Calculated properties

compound & symmetry & functional & real relative permittivity (n² − k²) at 633 nm & ε″(633 nm) \\
\hline
Al3Pd4Zr & R-3m & DFT (r2SCAN) & -4.2 & 9.6 \\
Ag5InZn & P4/mmm & DFT (r2SCAN) & -17 & 4.3 \\